Simulation summary

At the r2SCAN with HSE06's shift level, melt-quenched amorphous Ge0.28Si0.1Se0.62 (remark: a learned potential made the glass) shows an index of refraction at 1550 nm of 2.570.
At the r2SCAN with HSE06's shift level, melt-quenched amorphous In0.2Ge0.19Te0.61 (remark: a learned potential made the glass) shows an index of refraction at 1550 nm of 4.173.
At the r2SCAN with HSE06's shift level, melt-quenched amorphous Ge0.38Te0.3S0.32 (remark: a learned potential made the glass) shows an index of refraction at 1550 nm of 3.214.
According to r2SCAN with HSE06's shift, amorphous Si16Se84 (remark: a learned potential made the glass) has an index of refraction at 1550 nm of 2.346.
According to r2SCAN with HSE06's shift, melt-quenched amorphous Sb0.36Te0.39Se0.25 (remark: a learned potential made the glass) has an index of refraction at 1550 nm of 4.328.
According to r2SCAN with HSE06's shift, melt-quenched amorphous Sb0.1Te0.83Se0.07 (remark: a learned potential made the glass) has an index of refraction at 1550 nm of 5.094.
At the r2SCAN with HSE06's shift level, melt-quenched amorphous Ge0.24Sb0.38Se0.38 (remark: a learned potential made the glass) shows an index of refraction at 1550 nm of 4.429.
At the r2SCAN with HSE06's shift level, amorphous Ge23Sb23Se29Te25 (remark: a learned potential made the glass) shows an index of refraction at 1550 nm of 4.037.